Computed values

| compound | space group | system | theory | result |
|---|---|---|---|---|
| C13H11N3O2S | P-1, no. 2 | - | r²SCAN+rVV10 | distance to the convex hull 292 meV/atom; E_coh 5.03 eV per atom; D_calc 1.54 g/cm3 |
| Ba5TeSe4 (105) | Immm, no. 71 | outermost layer Ba5TeSe4, subsurface Ba5TeSe4, from the bulk band edges | HSE06 | surface electron affinity 2.21 eV |
| K2SmP2S7 | C2, no. 5 | - | r²SCAN+rVV10 | elastic constant C44 1.0 GPa; elastic constant C55 2.8 GPa; elastic constant C66 14.5 GPa; elastic constant C15 3.8 GPa; elastic constant C25 2.9 GPa; elastic constant C35 3.8 GPa |
| Ta2MoVS8 | Pmm2 | - | LDA | magnetic moment 0.05 μB/atom |
| YUPt6 | P4/mmm | - | r2SCAN | unscreened Drude ħω_p 3.37 eV; lowest of the three principal unscreened plasma energies 3.26 eV; lowest plasmon excitation energy 13.42 eV; opaque-surface solar absorptance α_sol 48 %; visible transmittance T_vis at a film thickness of 10 nm 12 %; hyperbolic bandwidth 0.00 eV |
| Nb2AsO6F | Imma, no. 74 | - | r2SCAN | cell volume per atom 13.8 Å³ per atom |
| WCo2Ni | I-4m2 | (100) surface, 5.3 Å film | PBEsol | surface energy 3.41 J m-2 |
| CoFeRhO4 | P4122, no. 91 | - | r2SCAN | Weiss constant θ -329 K; energy width of the spin-wave spectrum 73 meV; exchange stiffness parameter 4.5 pJ/m |
| NaBNH5 | Pbca | - | r²SCAN+rVV10 | shear modulus 7.6 GPa; Young's modulus E 19.7 GPa; lateral contraction ratio ν 0.29; D_calc 1.24 g/cm3; bulk modulus B 15.9 GPa; elastic anisotropy (universal index) 0.42 |
| Sr3Sn2O7 | Cmcm, no. 63 | - | r2SCAN | pressure coefficient of the highest-frequency mode 8.7 cm-1/GPa; mode Grüneisen parameter γ(ω_max) 1.56; min. Grüneisen γ (modes ≥ 50 cm-1) 0.4; bulk modulus 138 GPa |
| CdInO(AsO4) | C2/c, no. 15 | - | r²SCAN with spin–orbit coupling | band gap Eg including spin-orbit coupling (r2SCAN) 2.03 eV |
| BaGeAs2 | I-42d | - | r²SCAN+rVV10 shifted to the HSE06 gap | calculated excess of the optical onset over the energy gap 0.85 eV; direct absorption onset at α = 10 μm⁻¹ 2.03 eV; direct absorption coefficient at 589 nm 12 per μm; theoretical maximum power conversion efficiency of a 0.5 μm thick solar cell from direct absorption 8.2 % |